Calculated properties

| crystal | symmetry | theory | result |
|---|---|---|---|
| zirconium niobium nitride ZrNb3N4 | Pm-3m | DFT-r2SCAN | cell volume 88.40 Å³; number of formula units Z 1; volume per atom 11.05 Å³ |
| hafnium tantalum boride HfTaB4 | P6/mmm | AM05 | cell volume (6 atoms) 55.91 Å³ |